DFT results

| formula | space group | case | method | remark | result |
|---|---|---|---|---|---|
| PdSi64 | P-43m | - | r2SCAN meta-GGA | - | average QTAIM atomic volume of Pd 17.3 Å³; average QTAIM atomic volume of Si 20.0 Å³ |
| SnPtS2Te2 | P3m1 | -1% biaxial strain in the (0001) plane | r²SCAN+D3(BJ) | - | density of states within about 0.2 eV of the Fermi energy 0.225 states/eV per atom; strain energy 1.877 meV/atom; mean in-plane stress σ<sub>∥</sub> (positive = tensile) -1.240 GPa |
| LaCoNb<sub>2</sub>O<sub>7</sub>Br | P4/mmm, No. 123 | -0.75% biaxial strain in the (001) plane | AM05 | - | density of states within about 0.4 eV of the Fermi energy 0.388 states/eV per atom; near-E<sub>F</sub> spin polarization -75.49 %; max. atomic spin moment m<sub>s</sub> 2.504 μ_B |
| Ba<sub>2</sub>AuP | Fm-3m, No. 225 | - | DFT-LDA | - | frequency of the lowest Γ-point optical mode (negative values denote imaginary frequencies) 67.94 cm-1 |
| Al<sub>4</sub>NP<sub>3</sub> | Amm2, No. 38 | at 12 GPa | r2SCAN meta-GGA | without LO-TO splitting | top zone-centre optical mode 645 cm-1 |
| ordered YSe<sub>0.5</sub>S<sub>0.5</sub> | R3m, No. 160 | - | r2SCAN meta-GGA | - | average volume per atom 22.7 Å^3/atom |
| Fm-3m Ir(111)/Fm-3m Cs<sub>2</sub>ZrCl<sub>6</sub>(111) junction | - | - | r²SCAN+rVV10 | this method failed a lab check: work of separation | W<sub>sep</sub> 0.428 J/m2 |
| AgHg<sub>2</sub>PaI<sub>6</sub> | P-3m1, No. 164 | - | r²SCAN+rVV10 | - | E above hull 54 meV/atom; E<sub>coh</sub> 2.65 eV per atom; density 6.21 g/cm3; ΔH<sub>f</sub> (incl. SOC) -0.612 eV per atom |
| HfAuF<sub>6</sub> | R-3, No. 148 | - | SevenNet-0 (machine-learned potential) | - | heat of formation -2.61 eV per atom |
| BaLa<sub>2</sub> | I4/mmm, No. 139 | - | r2SCAN meta-GGA | - | density 5.18 g/cm3 |
| silicon yttrium aluminum oxide glass (Y/(Si+Y+Al) = 0.24, Al/(Si+Y+Al) = 0.11) | - | - | r²SCAN+rVV10 | a learned potential made the glass | harmonic vibrational heat capacity per unit mass at 500 K 0.800 J g⁻¹ K⁻¹; harmonic vibrational heat capacity per unit mass at 600 K 0.846 J g⁻¹ K⁻¹ |
| YCoSi | P4/nmm, No. 129 | - | r2SCAN meta-GGA | - | imaginary part of the dielectric constant due to interband transitions at 0.5 eV 51; imaginary part of the dielectric constant due to interband transitions at 0.75 eV 39; imaginary part of the dielectric constant due to interband transitions at 1 eV 29; imaginary part of the dielectric constant due to interband transitions at 1.25 eV 21; imaginary part of the dielectric constant due to interband transitions at 1.5 eV 17; imaginary part of the dielectric constant due to interband transitions at 2 eV 15 |
| TlPrMo2O8 | Pbcn | - | r²SCAN shifted to the HSE06 gap | 4f levels left out | E<sub>onset</sub> (direct absorption, α = 1/μm) 4.57 eV; calculated energy difference ΔE (absorption onset minus band gap) 0.21 eV; E<sub>onset</sub> (direct absorption, α = 10/μm) 4.65 eV; α<sub>dir</sub>(589 nm) 0.00 per μm; ideal solar cell efficiency for a 0.5 μm thick absorber with direct absorption only 0.0 % |
| B<sub>3</sub>AlNSb<sub>3</sub> | R3m, No. 160 | - | DFT (PBEsol) | - | density of states within about 0.2 eV of the Fermi energy 0.305 states/eV per atom |
| Bi2O2(TeO3) | C2 | - | r²SCAN+rVV10 | - | net spin moment 0.00 μB/atom |
| Ba<sub>2</sub>Ag<sub>2</sub>TeSeF<sub>2</sub> | P4mm, No. 99 | - | r2SCAN meta-GGA | - | root-mean-square displacement of Ag along one axis at 298 K 0.166 Å; root-mean-square displacement of Ba along one axis at 298 K 0.105 Å; root-mean-square displacement of Te along one axis at 298 K 0.113 Å; root-mean-square displacement of Se along one axis at 298 K 0.116 Å; root-mean-square displacement of F along one axis at 298 K 0.118 Å |